Calculations on ZnO-In2O3 glass (molar ratio 81.7:18.3) with r2SCAN+rVV10 (remark: a learned potential made the glass) yield an optical dielectric constant of 4.54 and a static dielectric constant of 13.6. Calculations on amorphous Ti85W8Zr7 oxide with r2SCAN+rVV10 (remark: a learned potential made the glass) yield an optical dielectric constant of 5.36 and a static dielectric constant of 26.6.